First-principles data

At the r²SCAN+rVV10 level, amorphous Si62H38 at 1.868 g/cm³ (remark: a learned potential made the glass) shows a minimum thermal conductivity at room temperature (Cahill-Pohl model) of 1.0 W/(m K), a high-temperature amorphous limit of thermal conductivity (Cahill–Pohl) of 1.2 W/(m K), a longitudinal acoustic (LA) sound velocity v_LA of 6.18 km s⁻¹ and a S-wave velocity of 3.54 km s⁻¹.
At the r²SCAN+rVV10 level, amorphous Sb26Ge12S49Se13 (remark: a learned potential made the glass; its conductivities tend to be high) shows a minimum thermal conductivity at room temperature (Cahill-Pohl model) of 0.30 W/(m K), a high-temperature amorphous limit of thermal conductivity (Cahill–Pohl) of 0.31 W/(m K), a longitudinal acoustic (LA) sound velocity v_LA of 2.45 km s⁻¹ and a S-wave velocity of 1.35 km s⁻¹.
At the r²SCAN+rVV10 level, melt-quenched amorphous 7.3Bi2O3-4.5Al2O3-88.3TeO2 (mol%) (remark: a learned potential made the glass) shows a minimum thermal conductivity at room temperature (Cahill-Pohl model) of 0.56 W/(m K), a high-temperature amorphous limit of thermal conductivity (Cahill–Pohl) of 0.58 W/(m K), a longitudinal acoustic (LA) sound velocity v_LA of 3.07 km s⁻¹ and a S-wave velocity of 1.74 km s⁻¹.
At the r²SCAN+rVV10 level, melt-quenched amorphous Si0.95Ba0.05O1.442N0.338 (remark: a learned potential made the glass) shows a minimum thermal conductivity at room temperature (Cahill-Pohl model) of 1.1 W/(m K), a high-temperature amorphous limit of thermal conductivity (Cahill–Pohl) of 1.3 W/(m K), a longitudinal acoustic (LA) sound velocity v_LA of 6.10 km s⁻¹ and a S-wave velocity of 3.61 km s⁻¹.
At the r²SCAN+rVV10 level, melt-quenched amorphous Si30C41N9H20 (2.098 g/cm3) (remark: a learned potential made the glass) shows a minimum thermal conductivity at room temperature (Cahill-Pohl model) of 1.5 W/(m K), a high-temperature amorphous limit of thermal conductivity (Cahill–Pohl) of 2.0 W/(m K), a longitudinal acoustic (LA) sound velocity v_LA of 8.34 km s⁻¹ and a S-wave velocity of 5.04 km s⁻¹.
At the r²SCAN+rVV10 level, melt-quenched amorphous 36.9ZrO2-30.2HfO2-11.7Y2O3-21.2TiO2 (mol%) (remark: a learned potential made the glass) shows a minimum thermal conductivity at room temperature (Cahill-Pohl model) of 1.0 W/(m K), a high-temperature amorphous limit of thermal conductivity (Cahill–Pohl) of 1.2 W/(m K), a longitudinal acoustic (LA) sound velocity v_LA of 5.46 km s⁻¹ and a S-wave velocity of 2.86 km s⁻¹.
According to r²SCAN+rVV10, melt-quenched amorphous 92.5TiO2-7.5La2O3 (mol%) (remark: a learned potential made the glass) has a minimum thermal conductivity at room temperature (Cahill-Pohl model) of 1.1 W/(m K), a high-temperature amorphous limit of thermal conductivity (Cahill–Pohl) of 1.3 W/(m K), a longitudinal acoustic (LA) sound velocity v_LA of 6.14 km s⁻¹ and a S-wave velocity of 3.17 km s⁻¹.
At the r²SCAN+rVV10 level, amorphous Sn60Zn40 oxide (remark: a learned potential made the glass) shows a minimum thermal conductivity at room temperature (Cahill-Pohl model) of 0.98 W/(m K), a high-temperature amorphous limit of thermal conductivity (Cahill–Pohl) of 1.1 W/(m K), a longitudinal acoustic (LA) sound velocity v_LA of 5.30 km s⁻¹ and a S-wave velocity of 2.65 km s⁻¹.
According to r²SCAN+rVV10, melt-quenched amorphous Si34B44C22 (2.098 g/cm3) (remark: a learned potential made the glass; the alloy has partly unmixed) has a minimum thermal conductivity at room temperature (Cahill-Pohl model) of 1.4 W/(m K), a high-temperature amorphous limit of thermal conductivity (Cahill–Pohl) of 2.0 W/(m K), a longitudinal acoustic (LA) sound velocity v_LA of 9.03 km s⁻¹ and a S-wave velocity of 5.56 km s⁻¹.
According to r²SCAN+rVV10, amorphous Zr45Hf36Mg19 oxide (remark: a learned potential made the glass) has a minimum thermal conductivity at room temperature (Cahill-Pohl model) of 1.0 W/(m K), a high-temperature amorphous limit of thermal conductivity (Cahill–Pohl) of 1.2 W/(m K), a longitudinal acoustic (LA) sound velocity v_LA of 5.51 km s⁻¹ and a S-wave velocity of 2.86 km s⁻¹.
According to r²SCAN+rVV10, amorphous Al49Y24Hf18Zr9 oxide (remark: a learned potential made the glass) has a minimum thermal conductivity at room temperature (Cahill-Pohl model) of 1.1 W/(m K), a high-temperature amorphous limit of thermal conductivity (Cahill–Pohl) of 1.2 W/(m K), a longitudinal acoustic (LA) sound velocity v_LA of 5.78 km s⁻¹ and a S-wave velocity of 3.05 km s⁻¹.
According to r²SCAN+rVV10, melt-quenched amorphous 54ZnO-30GeO2-16WO3 (mol%) (remark: a learned potential made the glass) has a minimum thermal conductivity at room temperature (Cahill-Pohl model) of 0.80 W/(m K), a high-temperature amorphous limit of thermal conductivity (Cahill–Pohl) of 0.87 W/(m K), a longitudinal acoustic (LA) sound velocity v_LA of 4.22 km s⁻¹ and a S-wave velocity of 2.22 km s⁻¹.
At the r²SCAN+rVV10 level, melt-quenched amorphous 69.3HfO2-30.7Lu2O3 (mol%) (remark: a learned potential made the glass) shows a minimum thermal conductivity at room temperature (Cahill-Pohl model) of 0.84 W/(m K), a high-temperature amorphous limit of thermal conductivity (Cahill–Pohl) of 0.92 W/(m K), a longitudinal acoustic (LA) sound velocity v_LA of 4.48 km s⁻¹ and a S-wave velocity of 2.36 km s⁻¹.
At the r²SCAN+rVV10 level, amorphous Si66La34 oxide (remark: a learned potential made the glass) shows a minimum thermal conductivity at room temperature (Cahill-Pohl model) of 0.89 W/(m K), a high-temperature amorphous limit of thermal conductivity (Cahill–Pohl) of 0.99 W/(m K), a longitudinal acoustic (LA) sound velocity v_LA of 5.01 km s⁻¹ and a S-wave velocity of 2.75 km s⁻¹.
At the r²SCAN+rVV10 level, amorphous C74H19B7 at 2.886 g/cm³ (remark: a learned potential made the glass; the glass is under strong stress) shows a minimum thermal conductivity at room temperature (Cahill-Pohl model) of 1.9 W/(m K), a high-temperature amorphous limit of thermal conductivity (Cahill–Pohl) of 5.9 W/(m K), a longitudinal acoustic (LA) sound velocity v_LA of 15.2 km s⁻¹ and a S-wave velocity of 9.18 km s⁻¹.
According to r²SCAN+rVV10, melt-quenched amorphous 90.1ZrO2-4.7Bi2O3-5.2TiO2 (mol%) (remark: a learned potential made the glass) has a minimum thermal conductivity at room temperature (Cahill-Pohl model) of 1.0 W/(m K), a high-temperature amorphous limit of thermal conductivity (Cahill–Pohl) of 1.2 W/(m K), a longitudinal acoustic (LA) sound velocity v_LA of 5.59 km s⁻¹ and a S-wave velocity of 2.85 km s⁻¹.
At the r²SCAN+rVV10 level, melt-quenched amorphous 45.5HfO2-19.8La2O3-34.7SiO2 (mol%) (remark: a learned potential made the glass) shows a minimum thermal conductivity at room temperature (Cahill-Pohl model) of 0.81 W/(m K), a high-temperature amorphous limit of thermal conductivity (Cahill–Pohl) of 0.88 W/(m K), a longitudinal acoustic (LA) sound velocity v_LA of 4.55 km s⁻¹ and a S-wave velocity of 2.31 km s⁻¹.
At the r²SCAN+rVV10 level, melt-quenched amorphous Sb39Ge28Se33 (remark: a learned potential made the glass; its conductivities tend to be high) shows a minimum thermal conductivity at room temperature (Cahill-Pohl model) of 0.34 W/(m K), a high-temperature amorphous limit of thermal conductivity (Cahill–Pohl) of 0.35 W/(m K), a longitudinal acoustic (LA) sound velocity v_LA of 2.76 km s⁻¹ and a S-wave velocity of 1.55 km s⁻¹.
According to r²SCAN+rVV10, melt-quenched amorphous 76.1ZrO2-8.7La2O3-15.2SiO2 (mol%) (remark: a learned potential made the glass) has a minimum thermal conductivity at room temperature (Cahill-Pohl model) of 0.99 W/(m K), a high-temperature amorphous limit of thermal conductivity (Cahill–Pohl) of 1.1 W/(m K), a longitudinal acoustic (LA) sound velocity v_LA of 5.54 km s⁻¹ and a S-wave velocity of 2.90 km s⁻¹.
At the r²SCAN+rVV10 level, amorphous Ge21S65Te14 (remark: a learned potential made the glass; its conductivities tend to be high) shows a minimum thermal conductivity at room temperature (Cahill-Pohl model) of 0.30 W/(m K), a high-temperature amorphous limit of thermal conductivity (Cahill–Pohl) of 0.30 W/(m K), a longitudinal acoustic (LA) sound velocity v_LA of 2.39 km s⁻¹ and a S-wave velocity of 1.35 km s⁻¹.